Calculated properties

* FeMn5MgO12 (space group No. 1): r²SCAN+U+rVV10 E_hull 103 meV/atom, ρ_calc 4.47 g/cm3
* (01-12)-oriented La2BaO2 surface (space group No. 164): r2SCAN surface energy σ 0.34 J/m^2
* Ba2BiTaO6 (space group R-3), at 2 GPa: r2SCAN strong-absorption onset (α = 10 μm⁻¹) 3.580 eV, reflectance R at λ = 589 nm 16.68 %, n at 589 nm 2.381, k at 589 nm 0.000, n at 193 nm 1.958, k at 193 nm 1.552
* BiCuNi (space group No. 129): r2SCAN N(EF) with SOC 0.62 per eV per atom